[hybrid DFT (HSE06)] AgZn2InTe4 (I-42m): total spin moment = 0.00 μB/formula unit
[DFT-PBE] monoclinic AlCaO5Ta (C2/c, monoclinic): net moment = 0.00 μB/formula unit
[DFT (r2SCAN)] CaY2Pd (P4/mmm): magnetic moment = 0.00 μB per formula unit
[r2SCAN+rVV10] TlTi2SbO6 (R3): magnetic moment per formula unit = 0.00 μB
[DFT (r2SCAN)] monoclinic Li3Se6Sn2U (C2/m, monoclinic): total magnetic moment per formula unit = 0.00 μB
[DFT (r2SCAN)] rhombohedral Co9NbTa2 (R-3m, rhombohedral): total magnetic moment = 5.62 μB per formula unit
[r2SCAN+rVV10] Ge(SO4)2 (C2/c): total magnetic moment = 0.00 μB per formula unit
[DFT (r2SCAN)] hexagonal CCrInSc (P-6m2, hexagonal) (remark: another spin order may be lower): total spin moment = 2.18 μB per formula unit
[hybrid DFT (HSE06)] orthorhombic CoGe4Mn2RuY2 (C222, orthorhombic) (remark: another spin order may be lower): magnetic moment = 8.75 μB/formula unit
[DFT (r2SCAN)] hexagonal GdMgPd (P-62m, hexagonal) (remark: the magnetic order is undecided): net moment = 7.6 μB/formula unit
[r2SCAN+D4] rhombohedral C2Sc3 (R-3m, rhombohedral): total spin moment = 0.00 μB/formula unit
[DFT (r2SCAN)] triclinic F8Hg2KZn (P-1, triclinic): total spin moment = 1.00 μB per formula unit
[DFT (r2SCAN)] orthorhombic Ca3InPd3 (Cmcm, orthorhombic): total spin moment per formula unit = 0.00 μB
[DFT (r2SCAN)] tetragonal Au2O8Sr5 (I4/mmm, tetragonal): magnetic moment per formula unit = 0.00 μB
[rMS-RPBEl] WCoCu4 (F-43m) (remark: another spin order may be lower): magnetic moment per formula unit = 1.04 μB
[DFT (r2SCAN)] monoclinic GeMg38O40 (P2/m, monoclinic): magnetic moment = 0.00 μB per formula unit
[DFT (r2SCAN)] tetragonal CoGdSi (P4/nmm, tetragonal): total magnetic moment = 0.00 μB per formula unit
[DFT (r2SCAN)] hexagonal B8Hf3Tm (P6/mmm, hexagonal) (remark: 4f moments left out): magnetic moment per formula unit = 0.00 μB
[hybrid DFT (HSE06)] tetragonal FePd3 (I4/mmm, tetragonal): total spin moment per formula unit = 4.21 μB
[r2SCAN+rVV10] triclinic FeP5Si3 (P1, triclinic): net moment = 0.00 μB/formula unit
[DFT (r2SCAN)] orthorhombic HfNi10Y (Pmmm, orthorhombic): net magnetic moment = 3.45 μB/formula unit
[DFT (r2SCAN)] cubic BeCa2Pd6 (Fm-3m, cubic): total spin moment per formula unit = 0.00 μB
[DFT-PBEsol] tau4-Al3FeSi2 (Pbcn, orthorhombic): net magnetic moment per formula unit = 0.00 μB
[DFT (r2SCAN)] orthorhombic CuSc3Zn (Cmcm, orthorhombic): net magnetic moment = 0.00 μB/formula unit